{"formula": "Y2CoNiSe6", "sg": "R-3", "xc": "PBEsol", "bulk modulus [GPa]": 96}
{"formula": "ε-GaSe", "xc": "r2SCAN+rVV10", "rms atomic displacement of gallium per Cartesian direction at 0 K [Å]": 0.045, "rms atomic displacement of selenium per Cartesian direction at 0 K [Å]": 0.043}
{"formula": "Ba₂TiTaO₆", "sg": "P4/mmm", "xc": "MACE-MPA-0 (machine-learned potential)", "bulk modulus [GPa]": 148}
{"formula": "CrIn12", "sg": "Im-3", "xc": "PBEsol", "remark": "not the ground state", "cell volume per atom [A^3/atom]": 24}
{"formula": "CoPd2Al2", "sg": "Cmmm", "xc": "r2SCAN", "Drude plasma frequency [eV]": 4.59, "Fermi-surface rms average of vF [×10⁵ m/s]": 6.60, "product of resistivity and mean free path [×10⁻¹⁶ Ω m²]": 16.6, "minimum plasma frequency [eV]": 3.20, "maximum plasma frequency [eV]": 5.59, "electrical resistivity times electron mean free path (ρ·λ) for transport along the best axis [×10⁻¹⁶ Ω m²]": 10.6}
{"formula": "Y₀.₉Ca₀.₁O₁.₄₅ on a GaN substrate", "xc": "dielectric-dependent PBE0", "remark": "a learned potential made the glass", "calculated insulator band gap [eV]": 5.484}
{"formula": "Ce₂Th₃O₉", "sg": "I4̄m2", "xc": "r2SCAN+U shifted to the HSE06 gap", "real part of the refractive index at 589 nm with the electric field perpendicular to c": 2.33, "real part of the refractive index for E ∥ c at 589 nm": 2.32}
{"formula": "CuAu-ordered CuInS2", "sg": "P-4m2", "case": "F on S's site, in the growth that favours it most", "xc": "r2SCAN with HSE06 band edges", "remark": "further charges may be stable", "ΔHf (EF = E_VBM + Eg/2) [eV]": 0.87}